Within the RPA on the rivals' mixture (on r²SCAN's orbitals), MgSb$_2$Te$_4$ in R-3m, no. 166 is found to have an energy above the rivals' mixture by the RPA of 21 meV per atom.